First-principles data

BaTiOF4 (Pbcm, orthorhombic)
functional: TASK
calculated excess of the least direct gap over the band gap in TASK: 0.00 eV